Calculated properties

| formula | symmetry | system | method | remark | result |
|---|---|---|---|---|---|
| Zn$_3$RuCa$_2$ | #166 | (10$\bar{1}$1) facet | DFT-r2SCAN | - | adsorption energy of intact N$_2$ (r²SCAN) -1.03 eV |
| Sn$_3$Pd$_2$IrLa$_3$ | #189 | - | DFT-r2SCAN | - | L* (CIELAB colour) 75; a* 2; b* (CIELAB color) 1; colour coordinate C* (CIELAB) 2 |
| NdRbO$_2$ | #166 | free carriers (electrons) | DFT-HSE06 | - | 300 K Seebeck coefficient when doped to 1e+18 carriers per cubic centimeter -531 μV/K; 300 K Seebeck coefficient when doped to 1e+19 carriers per cubic centimeter -334 μV/K; 300 K Seebeck coefficient when doped to 1e+20 carriers per cubic centimeter -152 μV/K; 300 K Seebeck coefficient when doped to 1e+21 carriers per cubic centimeter -41 μV/K |
| Al$_2$V$_2$FeMn$_3$ | #69 | - | DFT-r2SCAN | doubtful | magnetization M 0.95 μB per atom |
| K4BiSc3O8 | R-3m | - | DFT-HSE06 | - | computed E$_{gap}$ 3.49 eV |
| Bi$_4$SnIn$_{15}$ | #123 | - | r2SCAN+rVV10 | - | cell volume per atom 27.3 A^3/atom |
| Cs7Co4F15 | P21/c | - | r2SCAN+U | - | ΔE$_{hull}$ 0.0 meV atom⁻¹; density ρ 4.80 g/cm3 |
| CaBiO3 | C2/c | - | r2SCAN shifted to the HSE06 gap | - | computed onset energy in excess of the band gap E$_g$ 0.40 eV; photon energy at which the direct absorption coefficient reaches 10 μm⁻¹ 2.32 eV; absorption coefficient at 589 nm from direct transitions 0.034 per μm; ideal solar cell efficiency for a 0.5 μm thick absorber with direct absorption only 14.2 % |